According to WC, CsRb2Au3Sb2 (R-3m, #166) has a cell volume (hexagonal axes, 24 atoms) of 790.2 Å³.
According to r2SCAN+rVV10, LaGeNbSe5 (P21, #4) has a cell volume of 816.3 Å³ and a number of formula units Z of 4.
At the HSE06+D3 level, MgHg2Se2S (Cmc21, #36) shows a cell volume of 621.8 Å³ and a number of formula units Z of 4.
At the r2SCAN level, GeVF5 (C2/c, #15) shows a cell volume of 393.1 Å³, a number of formula units Z of 4 and a volume per atom of 14.04 Å³.